{"formula": "tetragonal Nb-Ag compound Nb₃Ag₂", "sg": "I4/mmm", "xc": "r²SCAN-L", "calculated energy band gap [eV]": 0.00}
{"formula": "4H-ZnS", "sg": "P63mc", "case": "at 5 GPa", "xc": "GLLB-SC", "calculated energy band gap [eV]": 3.93, "observed": "ZnS (4H, P63mc) at ambient pressure: band gap 3.85 eV"}
{"formula": "monoclinic zinc iridium chloride (ZnIrCl₆)", "sg": "C2", "xc": "r²SCAN+rVV10", "calculated energy band gap [eV]": 0.00}
{"formula": "wurtzite AlN", "sg": "P63mc", "case": "+2.25% shear strain between [0001] and [1-100]", "xc": "PBE0", "calculated energy band gap [eV]": 6.48, "observed": "unstrained AlN (hexagonal, P63mc): band gap 6.28 eV (0 K)"}
{"formula": "Hf2Rh9Sn", "sg": "P4/mmm", "xc": "DFT (r2SCAN)", "calculated energy band gap [eV]": 0.00}
{"formula": "SrO", "sg": "P42/mnm", "xc": "evGW0@r²SCAN", "calculated energy band gap [eV]": 3.92, "observed": "SrO (Fm-3m): band gap 5.77 eV"}
{"formula": "Na4HoSc3Se8", "sg": "R-3m", "xc": "hybrid DFT (HSE06)", "remark": "4f levels left out", "calculated energy band gap [eV]": 2.29}
{"formula": "C3O6N8", "sg": "P21212", "xc": "hybrid DFT (HSE06)", "calculated energy band gap [eV]": 3.85}
{"formula": "triclinic C₄H₅BrN₂O", "sg": "P-1", "xc": "r²SCAN+D3(BJ)", "calculated energy band gap [eV]": 4.15}
{"formula": "rhombohedral sodium manganese chromium sulfide (Na₃MnCr₃S₈)", "sg": "R-3m", "xc": "hybrid DFT (HSE06)", "calculated energy band gap [eV]": 0.83}
{"formula": "monoclinic SrBa₃I₄Br₄", "sg": "Pm", "xc": "r²SCANh", "calculated energy band gap [eV]": 4.58}
{"formula": "tetragonal LiCmOSe", "sg": "P4/nmm", "xc": "hybrid DFT (HSE06)", "calculated energy band gap [eV]": 3.38}
{"formula": "Sn2PbSiO8", "sg": "Imm2", "case": "on the lattice of Sn2GeSiO8", "xc": "DFT (r2SCAN)", "calculated energy band gap [eV]": 2.29}
{"formula": "orthorhombic Sr₂FeC₂N₂", "sg": "Ibam", "xc": "hybrid DFT (HSE06)", "calculated energy band gap [eV]": 1.46}
{"formula": "trigonal cesium thallium rhenium oxide (CsTlRe₂O₈)", "sg": "P-3m1", "xc": "hybrid DFT (HSE06)", "calculated energy band gap [eV]": 4.78}
{"formula": "monoclinic Li₅SbO₅", "sg": "C2/m", "xc": "hybrid DFT (HSE06)", "calculated energy band gap [eV]": 4.66}
{"formula": "rhombohedral ZnSiF₆ (zinc fluosilicate)", "sg": "R-3", "xc": "hybrid DFT (HSE06)", "calculated energy band gap [eV]": 8.60}
{"formula": "rhombohedral nickel manganese telluride (NiMnTe₆)", "sg": "R-3", "xc": "DFT (r2SCAN)", "calculated energy band gap [eV]": 0.00}
{"formula": "tetragonal calcium copper rhodium fluoride (CaCuRhF₆)", "sg": "P4₂nm", "xc": "hybrid DFT (HSE06)", "calculated energy band gap [eV]": 1.70}
{"formula": "β-gallium sesquioxide", "xc": "hybrid DFT (HSE06)", "calculated energy band gap [eV]": 4.18, "observed": "band gap 4.9 eV (monoclinic)"}
{"formula": "rhombohedral GaP (gallium monophosphide)", "sg": "R-3m", "case": "+1.5% [11-20]/[1-100] shear strain", "xc": "GLLB-SC", "calculated energy band gap [eV]": 1.29, "observed": "unstrained GaP (phase not stated): band gap 2.32 eV (77 K)"}
{"formula": "triclinic C₁₄H₁₆N₂O₅S", "sg": "P-1", "xc": "hybrid DFT (HSE06)", "calculated energy band gap [eV]": 3.94}
{"formula": "monoclinic lithium beryllium fluoride (Li₄BeF₆)", "sg": "Cc", "xc": "DFT (r2SCAN)", "calculated energy band gap [eV]": 8.88}
{"formula": "triclinic C₁₈H₁₆O₅", "sg": "P-1", "xc": "hybrid DFT (HSE06)", "calculated energy band gap [eV]": 3.81}